(100)-oriented Sc2SrSe4 surface (Pnma), Sr termination above Se
functional: r2SCAN+rVV10
specific surface energy: 0.7 J/m2

Ba2Au6Ge3 (P-62m), (10-10) surface, 20.5 Å film
functional: SG4
remark: doubtful: it includes the strain energy of another functional's geometry
specific surface energy: 0.6 J/m2

Rb2ZrF6 (P-3m1), (0001) surface, ending in Rb over 3 F
functional: DFT (r2SCAN)
specific surface energy: 0.2 J/m2

Sr2FeMoO6 (I4/m), (100) surface, ending in half a plane of O over half a plane of O and Sr2FeMoO2
functional: DFT (r2SCAN)
specific surface energy: 1.1 J/m2

Bi2O2S (Pnnm), (010) surface
functional: r2SCAN+rVV10
specific surface energy: 0.7 J/m2

(010)-oriented Al2Sr5As6 surface (Pbam), half a layer of Sr termination above Sr and As
functional: r2SCAN+rVV10
specific surface energy: 0.9 J/m2

(10-10)-oriented Zr6CN2 surface (P-31m), 19.6 Å thick layer
functional: MACE-MPA-0 (machine-learned potential)
specific surface energy: 1.9 J/m2

(110)-oriented CuPd2Sc3 surface (P4/mmm), 9.2 Å thick layer
functional: DFT (PBEsol)
specific surface energy: 1.4 J/m2

(101)-oriented Zn8Hg7GdPSe8S7 surface (Cm)
functional: r2SCAN+rVV10
specific surface energy: 0.5 J/m2

(310)-oriented Ni3Zr3Sb4 surface (I-43d), spin-paired calculation
functional: DFT (r2SCAN)
remark: may be polar
specific surface energy: 1.4 J/m2

(0001)-oriented Ru2B3 surface (P63/mmc), half a layer of B termination above Ru, B and B
functional: DFT (r2SCAN)
specific surface energy: 3.7 J/m2

(100)-oriented orthorhombic perovskite yttrium indium oxide surface, 5.8 Å thick layer
functional: MACE-MPA-0 (machine-learned potential)
specific surface energy: 1.2 J/m2

SrWN3 (P21/c), (10-1) surface
functional: DFT (r2SCAN)
specific surface energy: 1.0 J/m2

(10-14)-oriented ordered Sn0.75Ge0.25Te surface (R3m)
functional: r2SCAN+rVV10
specific surface energy: 0.4 J/m2

(011)-oriented Al3Co surface (Pnma), spin-paired calculation
functional: DFT (r2SCAN)
specific surface energy: 1.6 J/m2

(001)-oriented Cu2PtSc surface (P4/mmm)
functional: DFT (r2SCAN)
remark: perhaps lowered by a distortion
specific surface energy: 1.3 J/m2

(0001)-oriented Zr2N2Se surface (P63/mmc), half a layer of Se termination above Zr
functional: DFT (r2SCAN)
specific surface energy: 1.0 J/m2

(100)-oriented Bi3ScBa3 surface (P21/c), BaBi termination above Ba
functional: r2SCAN+rVV10
specific surface energy: 0.6 J/m2

(01-18)-oriented Ta2TiSc2N5 surface (R-3m)
functional: DFT (r2SCAN)
specific surface energy: 1.9 J/m2

(101)-oriented Pd3ErGe2 surface (C2/m)
functional: DFT (r2SCAN)
specific surface energy: 1.3 J/m2

Y2Sc2O (P4/mmm), (110) surface, ending in half a plane of Sc2O over 2 Y
functional: DFT (r2SCAN)
specific surface energy: 1.2 J/m2

BaNb2O6 (C2221), (201) surface
functional: DFT (r2SCAN)
specific surface energy: 1.0 J/m2

(001)-oriented FeSeS surface (Pbca), spin-paired calculation
functional: r2SCAN+rVV10
specific surface energy: 1.2 J/m2

(110)-oriented Ga2BeSiN4 surface (I-42m)
functional: DFT (r2SCAN)
specific surface energy: 2.3 J/m2

(001)-oriented ordered Hg0.5Zn0.5SnP2 surface (I-42m)
functional: DFT (r2SCAN)
specific surface energy: 0.6 J/m2

(100)-oriented PaCu3BaSe5 surface (C2/m)
functional: DFT (r2SCAN)
remark: may be polar
specific surface energy: 0.4 J/m2

(110)-oriented Ni2PdSc3 surface (P4/mmm), 4.5 Å thick layer
functional: DFT (PBEsol)
specific surface energy: 1.3 J/m2

(100)-oriented B2 BeCo surface
functional: DFT (r2SCAN)
specific surface energy: 2.4 J/m2

CuAl (Pmma), (101) surface, ending in Al over Cu
functional: DFT (r2SCAN)
specific surface energy: 1.3 J/m2

Zn5SeS4 (I-4), (100) surface
functional: DFT (r2SCAN)
specific surface energy: 0.7 J/m2

(111)-oriented BeSrSi5 surface (Cmc21)
functional: DFT (r2SCAN)
specific surface energy: 1.0 J/m2

(111)-oriented cubic cesium tin chloride surface (Pm-3m)
functional: r2SCAN+rVV10
specific surface energy: 0.2 J/m2